Calculations on Th6TcIn2 (space group P-62m, No. 189) with r2SCAN yield an intensity reflection coefficient at 450 nm of 63 %, an intensity reflection coefficient at 550 nm of 67 %, an intensity reflection coefficient at 633 nm of 69 % and an intensity reflection coefficient at 650 nm of 70 %. With PBEsol, we obtain for Cu2GeS3 (copper germanium sulfide) (space group Imm2, No. 44) (under 5 GPa) a cell volume per atom of 17.2 Å^3/atom.